Simulation summary

ScCo2 [Fd-3m]
functional: LAK
Sc spin moment: 0.46 μ_B
Co spin moment: 1.92 μ_B